formula & symmetry & functional & remark & result \\
\hline
Sb2AlAs3 & P-3m1 & WC & - & unit cell volume 132.3 Å³; number of atoms in the cell 6 \\
schreibersite (Fe2NiP) & - & PBEsol & - & unit cell volume (Z = 8) 338.4 Å³ \\
HfSnO4 & P2_1/m & MACE-MPA-0+D3(BJ) (machine-learned potential) & - & cell volume 137.7 Å³; number of atoms in the cell 12 \\
1T-vanadium(II) bromide & - & r2SCAN+U & - & cell volume (Z = 1) 81.66 Å³ \\
C16H12N8Te2 & P-1 & rVV10 & - & cell volume (Z = 1) 425.6 Å³; volume per atom 11.20 Å³ \\
Hg3STe2 & P3m1 & PBEsol & doubtful & unit cell volume (Z = 1) 188.7 Å³; volume per atom 31.45 Å³ \\
WZnAl2 & Pmm2 & MS-PBEl & - & unit cell volume (Z = 1) 60.53 Å³ \\
PtAgBi2 & P-3m1 & PBEsol & - & volume of the conventional unit cell 95.38 Å³; number of formula units Z 1 \\
B4P3As & R3m & LDA & - & cell volume (hexagonal axes, 24 atoms) 282.8 Å³; volume per atom 11.78 Å³ \\
Bi2Te2S & C2/m & r2SCAN+D3(BJ) & - & volume of the unit cell (Z = 2) 317.9 Å³ \\
ordered RuAl0.75In2.25 & P1 & PBEsol & - & unit-cell volume 330.4 Å³; number of atoms in the cell 16; volume per atom 20.65 Å³ \\
LuPb2VO6 & P4/mmm & r2SCAN & - & unit cell volume 135.3 Å³; number of atoms in the cell 10 \\